Calculations on PbBeZn2Te4 (space group P3m1) with PET-OMat-S+D3(BJ) (machine-learned potential) yield a volume of the unit cell of 240.1 Å³ and a number of formula units Z of 1.
With r2SCAN, we obtain for Ca3RhAl3Si2 (space group P-62m) a cell volume V (9 atoms) of 178.6 Å³.
Calculations on W5NbRh2 (space group P-4m2) with r2SCAN+SOC yield a conventional cell volume of 125.5 Å³ and a number of formula units Z of 1.
With r2SCAN+rVV10, we obtain for NpHBr5 (space group C2/c) a cell volume (Z = 4) of 860.2 Å³ and a volume per atom of 30.72 Å³.
With SevenNet-0 (machine-learned potential), we obtain for Ca6As2Cl3Br3 (space group P4mm) a unit-cell volume of 404.7 Å³ and a number of atoms in the cell of 14.
With rev-vdW-DF2, we obtain for monoclinic MnSb2S4 a cell volume of 635.0 Å³ and a number of atoms in the cell of 28.
With EAM (force field), we obtain for TiCo (space group Pm-3m) a conventional cell volume (2 atoms) of 28.36 Å³ and a volume per atom of 14.18 Å³.
With PET-MAD-S 1.6 (machine-learned potential), we obtain for Ba2RhVO6 (space group Fm-3m) a unit cell volume of 496.7 Å³, a number of formula units Z of 4 and a volume per atom of 12.42 Å³.
With MACE-MPA-0 (machine-learned potential), we obtain for Ni4N (space group P-43m) a unit cell volume (Z = 1) of 51.82 Å³.
With r2SCAN, we obtain for MnFe2Co3 (space group P-3m1) a volume of the conventional unit cell of 68.88 Å³, a number of atoms in the cell of 6 and a volume per atom of 11.48 Å³.
Calculations on SrVN2 (space group P2_1/c) with PET-OMat-S (machine-learned potential) yield a unit-cell volume of 244.8 Å³, a number of formula units Z of 4 and a volume per atom of 15.30 Å³.
Calculations on K2RhS2 (space group Immm) with HSE06 yield a volume of the unit cell of 244.4 Å³ and a number of formula units Z of 2.
With PBEsol, we obtain for TaCu3 (space group Fm-3m) a unit-cell volume (Z = 4) of 206.0 Å³.
Calculations on Ta2NbSi (space group Ama2) with PET-MAD-S 1.6 (machine-learned potential) yield a unit cell volume of 266.8 Å³ and a number of formula units Z of 4.
With PBEsol, we obtain for Cd2Hg2Te3S (space group P1) (remark: doubtful: it relaxed to a cell whose proportions differ from the given one's by over 8%) a cell volume (8 atoms) of 255.0 Å³.
With rVV10, we obtain for Ga2PbBr6 (space group R3) a cell volume (hexagonal axes, Z = 3) of 895.9 Å³ and a volume per atom of 33.18 Å³.
With r2SCAN, we obtain for Li3Ga2N3 (space group P3m1) a conventional cell volume of 308.2 Å³ and a number of formula units Z of 4.
Calculations on Ti2V2Mn (space group I4/mmm) with PET-OMat-S (machine-learned potential) yield a cell volume V of 141.5 Å³ and a number of atoms in the cell of 10.
With PBEsol, we obtain for KTlCdSiS4 (space group I222) a unit cell volume (16 atoms) of 375.8 Å³ and a volume per atom of 23.49 Å³.
With HSE06, we obtain for CdHg2ZnTeS3 (space group Amm2) a cell volume V of 424.4 Å³ and a number of formula units Z of 2.
With r2SCAN+D3(BJ), we obtain for SnHfSSe3 (space group Cm) a volume of the unit cell of 298.8 Å³ and a number of formula units Z of 2.
With HSE06, we obtain for AuSi (space group Immm) a cell volume (Z = 4) of 146.0 Å³.
With r2SCAN+rVV10, we obtain for CsCrP2O2Se5 (space group P1) a unit-cell volume (11 atoms) of 272.0 Å³.
Calculations on Ag2AlBSe4 (space group I-4) with PBEsol yield a cell volume of 341.1 Å³ and a number of atoms in the cell of 16.